First-principles data

crystal & symmetry & theory & result \\
\hline
V3As2 & P4/m & BEEF-vdW & unit cell volume 294.0 Å³; number of atoms in the cell 20 \\
TmMn5Ga7 & Imm2 & PBE & unit cell volume (26 atoms) 387.1 Å³ \\